tetragonal SrCuGe (space group I4_1md, no. 109) by r2SCAN meta-GGA → maximum ρλ over the transport axes 20.9 ×10⁻¹⁶ Ω m²
monoclinic Ba5Ni2 (space group C2/c, no. 15) by r2SCAN meta-GGA → ΔE_f 0.11 eV/atom
tetragonal ErOs2Si2 (space group I4/mmm, no. 139) by r2SCAN meta-GGA → superconducting gap parameter Δ without local 4f moments 0.020 meV, London penetration length excluding 4f moments 48 nm, superconducting coherence length without 4f magnetic moments 4200 nm, renormalized Sommerfeld coefficient γ_0(1 + λ_ep) 8.0 mJ/(K² mol of formula units), density of states at the Fermi level for both spins 0.50 per eV per atom, ħΩ_p 4.8 eV
rhombohedral Al2TeS (space group R3m, no. 160), on the lattice of Ga2TeS by PET-OMat-S (machine-learned potential) → lowest ω_opt(Γ) (< 0 if imaginary) 87.30 1/cm
orthorhombic PbBi2Te2Se2 (space group Pnma, no. 62), (001)-oriented surface by r2SCAN+rVV10 → VBM depth below vacuum 5.30 eV
tetragonal Sn3Si7 (space group I-4m2, no. 119), on the lattice of Ge3Si7 by MACE-MPA-0 (machine-learned potential) → lowest ω_opt(Γ) (< 0 if imaginary) 18.86 1/cm
monoclinic HfZrTaS6 (space group Cm, no. 8), two-dimensional structure, 1 layer by rev-vdW-DF2 → cleavage energy 0.36 J m-2
monoclinic MnFe3P4 (space group Pm, no. 6) by r2SCAN meta-GGA → ΔE_f -0.45 eV/atom